## Ba2HgWO6 in C2
HSEsol results
total spin moment: 0.00 μB per formula unit

## BaNa2S4Si in I-42m
r2SCAN results
total spin moment: 0.00 μB per formula unit

## In2VCl5Br in I4mm
HSE06 results
remark: another spin order may be lower
total spin moment: 1.00 μB per formula unit

## HgSc2Se4 in Fd-3m
r2SCAN results
total spin moment: 0.00 μB per formula unit

## WTe2 in R3m
r2SCAN+rVV10 results
total spin moment: 0.00 μB per formula unit

## MoReSe4 in P-6m2
rev-vdW-DF2 results
remark: another spin order may be lower
total spin moment: 0.51 μB per formula unit

## K2MnF5 in P-1
PBEsol results
remark: the magnetic order is undecided
total spin moment: 4.0 μB per formula unit

## K3PtO4 in C2/m
r2SCAN results
total spin moment: 0.00 μB per formula unit

## As2CoFe in P21/m
r2SCAN results
total spin moment: 0.00 μB per formula unit

## Hf2S4Se2V in C2/m
r2SCAN+rVV10 results
remark: another spin order may be lower
total spin moment: 1.04 μB per formula unit

## As4K5 in I41/a
r2SCAN+rVV10 results
remark: the magnetic order is undecided
total spin moment: 0.97 μB per formula unit

## L10 FeNi in P4/mmm
PW91 results
total spin moment: 3.32 μB per formula unit

## iron vanadate in Cmmm
PBEsol results
remark: other calculations of this phase find no net moment
total spin moment: 1.53 μB per formula unit

## AlIr2Mn in P4/mmm
vdW-DF2 results
remark: other calculations of this phase find no net moment
total spin moment: 4.00 μB per formula unit

## AlCdGeInP4 in I-4
HSE06 results
total spin moment: 0.00 μB per formula unit

## MnCo2Zn3 in Cmmm
r2SCAN results
remark: another spin order may be lower
total spin moment: 6.23 μB per formula unit